1. Cs4SiBr3 (No. 111): r2SCAN formation energy per atom -1.5 eV atom⁻¹
2. TiNbTe4 (P2/c): r2SCAN+D4 formation energy per atom -0.7 eV atom⁻¹
3. Zr2CdZn6 (P6/mmm): HSE06 (remark: doubtful: it includes the strain energy of another functional's geometry) formation energy per atom -0.2 eV atom⁻¹
4. FeW3B3 (No. 63): r2SCAN formation energy per atom -0.4 eV atom⁻¹
5. CuCs2BrCl3 (No. 107): r2SCAN+U+rVV10 formation energy per atom -1.6 eV atom⁻¹
6. Na2K3RbBr6 (No. 12): r2SCAN+rVV10 formation energy per atom -1.9 eV atom⁻¹
7. Bi2CrO6 (Aea2): r2SCAN formation energy per atom -1.6 eV atom⁻¹
8. TiK2H2F8 (No. 14): r2SCAN formation energy per atom -3.0 eV atom⁻¹
9. Mo2NbC (No. 63): r2SCAN+SOC formation energy per atom -0.1 eV atom⁻¹
10. SmNi2B2 (C2/c): r2SCAN formation energy per atom -0.6 eV atom⁻¹
11. Sc5GeBi4 (I4/m): r2SCAN+rVV10 formation energy per atom -0.8 eV atom⁻¹
12. GaMg3N (No. 221): r2SCAN formation energy per atom -0.5 eV atom⁻¹